Calculated properties

zinc diphosphate [#14]; r2SCAN meta-GGA; volume of the unit cell 237.4 Å³; number of atoms in the cell 22